Simulation summary

[PET-MAD-S 1.6 (machine-learned potential)] Hf4CuGa (P4/mcc), neutral Cu vacancy, 24-atom cell, from the pure elements: defect formation energy = 1.43 eV
[r²SCAN] lithium uranium nitride (Li2UN2) (P-3m1, No. 164), neutral Li-on-U antisite defect, 30-atom host supercell, chemical potentials taken from the elemental phases: defect formation energy = 0.05 eV
[r²SCAN] brannerite-type zinc metavanadate, neutral Zn vacancy, Zn-rich limit: defect formation energy = 6.54 eV
[GGA-PBEsol] magnesium aluminum niobium oxide (Mg4AlNbO8) (F-43m, No. 216), neutral Nb vacancy, 56-atom host supercell, chemical potentials taken from the elemental phases: defect formation energy = 18.13 eV
[r²SCAN] Ba3PdSn3 (P-1), neutral H interstitial, 28-atom cell, from the pure elements (remark: doubtful: this method may have relaxed the cell to another structure than the given one): defect formation energy = -0.19 eV
[r²SCAN] Ba2GeTe5 (Cm), neutral Te vacancy (site 3 of 4), 32-atom cell, from the pure elements (remark: doubtful: it includes the strain energy of another functional's geometry): defect formation energy = 0.08 eV
[revTPSS] tungsten silicide (W2Si) (I4/mcm, No. 140), neutral Si vacancy, 24-atom cell, Si-rich growth conditions (remark: doubtful: it includes the strain energy of another functional's geometry): defect formation energy = 2.81 eV
[LAK] BaSi2 (P4332), neutral Si interstitial, 24-atom cell, Si-rich (remark: doubtful: it includes the strain energy of another functional's geometry): defect formation energy = 2.87 eV
[HSE06] Pb7STe6 (P-1, No. 2), neutral Pb-on-Te antisite defect (site 2 of 3), 28-atom host supercell, chemical potentials taken from the elemental phases (remark: doubtful: it includes the strain energy of another functional's geometry): defect formation energy = 2.52 eV
[PET-OMAD-S (machine-learned potential)] Ag-Ga-Sn compound Ag12GaSn3 (P4/mmm, No. 123), neutral Ag-on-Sn antisite defect (site 1 of 2), 32-atom host supercell, chemical potentials taken from the elemental phases: defect formation energy = 0.20 eV
[r2SCAN+rVV10] silver magnesium indium selenide (AgMg2InSe4) (I-42m, No. 121), neutral Mg vacancy, Mg-rich limit: defect formation energy = 5.04 eV
[r²SCAN] RbLiTeCl6 (P312), neutral Li interstitial, 27-atom cell, from the pure elements: defect formation energy = -1.40 eV